Calculated properties

With DFT-r2SCAN, we obtain for PdPtZn (space group Cmcm) a reflectance (450 nm) of 55 %, a reflectance (550 nm) of 59 %, a reflectance (633 nm) of 62 % and a reflectance (650 nm) of 62 %. With DFT-r2SCAN, we obtain for Ti₅Ga₂P₂ (space group Cmce, orthorhombic) an electrons per atom (filled shells, P 3p) of 3.7 and a band centre from the Fermi level (filled shells, P 3p) of -4.58 eV. Calculations on Ca₃PCl₃ (space group Pm3̄m, cubic) with r2SCAN+SOC yield a r2SCAN gap with the coupling of 2.12 eV. Calculations on the (001) surface of Ir2NiO6 (space group P42/mnm) (13.9 Å film) with DFT-PBEsol yield a surface energy of 3.0 J/m2. With DFT-r2SCAN, we obtain for Zr₂GaSb (space group P2₁/m, monoclinic) a reflectance (450 nm) of 44 %, a reflectance (550 nm) of 49 %, a reflectance (633 nm) of 52 % and a reflectance (650 nm) of 52 %. Calculations on PdPtIn2 (space group Fm-3m) with DFT-r2SCAN yield a states at the Fermi level per eV per atom of its element (Pd 4d) of 0.21, a states at the Fermi level per eV per atom of its element (Pt 5d) of 0.23, a states at the Fermi level per eV per atom of its element (In 5s) of 0.078 and a states at the Fermi level per eV per atom of its element (In 5p) of 0.26. With r2SCAN+D4, we obtain for the (0001) facet of magnesium boron nitride (space group P6₃/m, hexagonal) (8.9 Å film) a computed band gap of 2.5 eV. With HSEsol, we obtain for AgAuCu₃In (space group P3m1, trigonal) a volume of 15 Å³/atom.